DFT results

Li4TiO4 (lithium orthotitanate) [Cmcm, orthorhombic] / HSE06 / electronic permittivity: 2.99 / lowest optical vibration at Γ: 113 cm⁻¹ / highest vibration at Γ, with the longitudinal shift: 874 cm⁻¹
barium lanthanum gallium selenide (BaLaGaSe4) [P21/m, monoclinic] / HSE06 / electronic permittivity: 5.96 / refractive index: 2.44 / birefringence: 0.104 / reflectance below the gap: 0.176 / electronic polarisability: 29.9 Å³ per formula unit
BaCaZnP2 [Cmc21] / r²SCAN and r²SCAN+rVV10 / electronic permittivity: 8.85 / ionic permittivity: 8.21 / refractive index: 2.97 / birefringence: 0.043 / reflectance below the gap: 0.247 / electronic polarisability: 21.2 Å³ per formula unit
TbNi(SO4)(OH)3 [Pnma] / r²SCAN+U and HSE06 / electronic permittivity: 2.88 / ionic permittivity: 5.16 / refractive index: 1.70 / birefringence: 0.019 / reflectance below the gap: 0.067 / electronic polarisability: 12.0 Å³ per formula unit